Computed values

| Crystal | Symmetry | Functional | Calculated bandgap energy [eV] | experiment |
|---|---|---|---|---|
| Cu4BaAs2 | R-3m | HSE | 0.00 | - |
| Hf2La2O7 | Cmc21 | r²SCAN | 4.52 | Hf2La2O7 (amorphous): optical gap = 5.18 eV (film, indirect, as-grown, transmittance Tauc plot) |